Al1 As2 Cs6 Li5 Se2 Te2 (Ibam, #72), (010) face by band alignment in G0W0 (on r2SCAN's bands) => surface quasiparticle ionisation energy (IE) from G_0W_0 2.56 eV, EA (G0W0, most stable surface) -0.40 eV